white tin (Sn) (non-spin-polarized) was studied in DFT-r2SCAN, where its density equals 7.15 g/cm³, its cohesive energy equals 3.13 eV/atom and its states at Fermi level equals 0.44 per eV per atom. Experimentally, Sn (white tin, I41/amd) has a cohesive energy of 3.13 eV per atom (heat of sublimation). Experimentally, Sn (white, tetragonal, I41/amd) has a density of 7.31 g/cm³ (298 K).
Within r2SCAN+rVV10, LiHo(CN2)2 (C2/m) is found to have a density of 4.27 g/cm³.
orthorhombic BeP2O6 (Fdd2) was studied in r2SCAN+rVV10, where its density equals 1.95 g/cm³, its energy above competing phases equals 42 meV/atom and its cohesive energy equals 5.62 eV/atom.
Within DFT-r2SCAN, tetragonal PbLa2S4 (I-42d) is found to have a density of 5.95 g/cm³, an energy above competing phases of 14 meV/atom and a cohesive energy of 5.19 eV/atom.
orthorhombic PbAlB2O5F (Pmn2_1) was studied in DFT-r2SCAN, where its density equals 5.13 g/cm³, its energy above competing phases equals 45 meV/atom and its cohesive energy equals 6.02 eV/atom.
Within r2SCAN+rVV10, tetragonal TlBiFe2O5 (P4/mmm) is found to have a density of 8.57 g/cm³ and a cohesive energy of 4.63 eV/atom.
Within DFT-PBE, BeSiN2 (P3m1) is found to have a density of 3.55 g/cm³, an energy above competing phases of 317 meV/atom and a cohesive energy of 5.59 eV/atom. In the lab, BeSiN2 (wurtzite, P63mc) shows a density of 3.24 g/cm³ (X-ray density).
Within DFT-r2SCAN, rhombohedral AuRhO2 (R-3m) is found to have a density of 10.85 g/cm³, an energy above competing phases of 57 meV/atom and a cohesive energy of 4.30 eV/atom.